DFT results

| Formula | Symmetry | System | Method | Remark | Result |
|---|---|---|---|---|---|
| Bi2MoO6 | Aea2 | vanadium substituting for bismuth | r²SCAN, against HSE06's band edges | - | defect's deepest level, from the nearer band edge 0.94 eV; peak of the defect's emission 1.06 eV; defect's classical barrier to capture 0.23 eV |
| BeZnSi2As4 | I-4 | boron substituting for silicon | a hydrogen-like model (on r²SCAN's band mass) | a hydrogen-like estimate | defect's deepest level, from the nearer band edge 0.05 eV; defect's acceptor level, above the valence-band top 0.05 eV |